Computed values

intermetallic Ni2AuIn in F-43m was studied in PBEsol, where its volume of the conventional unit cell equals 231.6 Å³ and its number of atoms in the cell equals 16.
Within PBEsol, Pd8BiP3 in Cm is found to have a volume of the conventional unit cell (Z = 2) of 374.8 Å³ and a volume per atom of 15.62 Å³.
Within PBE, rock-salt PbSe is found to have a volume of the conventional unit cell (8 atoms) of 240.8 Å³.
yttrium aluminum selenide (YAlSe3) in P63/mmc was studied in SevenNet-l3i5 (machine-learned potential), where its volume of the conventional unit cell equals 260.7 Å³, its number of atoms in the cell equals 10 and its volume per atom equals 26.07 Å³.
Within LDA, half-Heusler YPdBi in F-43m is found to have a volume of the conventional unit cell of 285.0 Å³ and a number of atoms in the cell of 12.
Within MACE-MPA-0 (machine-learned potential), TiTaSiGe in Pmmm is found to have a volume of the conventional unit cell of 127.6 Å³ and a number of atoms in the cell of 8.
Within r2SCAN+rVV10, lithium thallium gallium oxide (Li3TlGa2O6) in Pc is found to have a volume of the conventional unit cell (48 atoms) of 547.7 Å³ and a volume per atom of 11.41 Å³.
Within PBEsol, In2BiSbS6 in Pmn21 is found to have a volume of the conventional unit cell (Z = 2) of 468.7 Å³ and a volume per atom of 23.44 Å³.
Within OFR2, intermetallic PtHg in P4/mmm is found to have a volume of the conventional unit cell (Z = 1) of 34.58 Å³ and a volume per atom of 17.29 Å³.
Within PBE, cadmium zinc sulfide (CdZnS2) in P-4m2 is found to have a volume of the conventional unit cell of 91.47 Å³ and a number of formula units Z of 1.
W2SSe3 in P3m1 was studied in LDA, where its volume of the conventional unit cell equals 113.0 Å³, its number of atoms in the cell equals 6 and its volume per atom equals 18.83 Å³.
ordered WAsI0.5Br0.5 in Pm was studied in rev-vdW-DF2, where its volume of the conventional unit cell equals 265.2 Å³ and its number of atoms in the cell equals 12.
Within r2SCAN+rVV10, Cu4Al20TeS31 in R3m is found to have a volume of the conventional unit cell (hexagonal axes) of 2977 Å³ and a number of atoms in the cell of 168.
Within r2SCAN, mercury scandium aluminum fluoride (Hg2ScAlF6) in Fm-3m is found to have a volume of the conventional unit cell (Z = 4) of 537.6 Å³.
Hf2Rh2GaAl in P-6m2 was studied in HSE06, where its volume of the conventional unit cell equals 99.45 Å³ and its number of formula units Z equals 1.
Hf3Ni in Pm-3n was studied in r2SCAN, where its volume of the conventional unit cell (Z = 2) equals 150.2 Å³ and its volume per atom equals 18.77 Å³.
Within PET-OMat-S (machine-learned potential), ThPd in Pnma is found to have a volume of the conventional unit cell of 197.2 Å³ and a number of formula units Z of 4.
lead mercury tin telluride (Pb3HgSn2Te6) in Amm2 was studied in HISS, where its volume of the conventional unit cell (24 atoms) equals 787.0 Å³.
Within PET-OMAD-S+D3(BJ) (machine-learned potential), hexagonal close-packed Ar is found to have a volume of the conventional unit cell (2 atoms) of 78.15 Å³ and a volume per atom of 39.08 Å³.
Within PBEsol, ordered AlP0.375As0.5Sb0.125 in Pm is found to have a volume of the conventional unit cell of 361.9 Å³ and a number of atoms in the cell of 16.
Within TM, Sc2PSb in P63/mmc is found to have a volume of the conventional unit cell of 171.3 Å³, a number of formula units Z of 2 and a volume per atom of 21.41 Å³.
Within EAM (force field), intermetallic AgCu3Al in R3m is found to have a volume of the conventional unit cell (hexagonal axes, 15 atoms) of 213.0 Å³ and a volume per atom of 14.20 Å³.
W9Tc11Zn3Si37 in P4mm was studied in r2SCAN, where its volume of the conventional unit cell (Z = 1) equals 788.4 Å³ and its volume per atom equals 13.14 Å³.
Within TPSS, SnSi6Ge7 in R3m is found to have a volume of the conventional unit cell (hexagonal axes, 42 atoms) of 960.1 Å³.